formula & symmetry & theory & remark & result \\
\hline
Ge$_{2}$ZrTiO$_{8}$ & Cmm2, no. 35 & r²SCAN & - & unit cell volume (24 atoms) 251.0 Å³ \\
LiFeGaF6 & P42nm & r²SCAN+U & - & unit cell volume (18 atoms) 197.6 Å³ \\
GeSi$_{3}$ & R3m, no. 160 & SCAN & - & unit cell volume (hexagonal axes) 248.0 Å³; number of formula units Z 3 \\
HfZrV2O8 & P422 & r²SCAN & - & unit cell volume 124.1 Å³; number of formula units Z 1 \\
Ca$_{5}$Fe$_{17}$Ge$_{8}$ & Amm2, no. 38 & PBE & - & unit cell volume (60 atoms) 959.4 Å³; volume per atom 15.99 Å³ \\
LaPd$_{5}$ & P6/mmm, no. 191 & PET-MAD-S 1.6 (machine-learned potential) & - & unit cell volume 110.9 Å³; number of formula units Z 1 \\
RbVCl$_{3}$ & P6$_{3}$/mmc, no. 194 & LDA & not the ground state & unit cell volume (Z = 2) 226.1 Å³ \\
cubic CsGeCl3 & Pm-3m & r²SCAN & - & unit cell volume (5 atoms) 146.1 Å³; volume per atom 29.21 Å³ \\
ordered Na$_{0.6}$K$_{0.4}$F & R$\bar{3}$m, no. 166 & PBEsol & - & unit cell volume (hexagonal axes) 442.6 Å³; number of atoms in the cell 30 \\
YScAu$_{2}$Ga$_{2}$ & C2/m, no. 12 & PET-MAD-S 1.6 (machine-learned potential) & - & unit cell volume 232.9 Å³; number of atoms in the cell 12 \\
RbNaHgF$_{6}$ & P312, no. 149 & SOGGA & - & unit cell volume 174.3 Å³; number of formula units Z 1; volume per atom 19.36 Å³ \\
CrNbO$_{5}$ & P2$_{1}$/m, no. 11 & r²SCAN+U+rVV10 & - & unit cell volume (14 atoms) 182.8 Å³ \\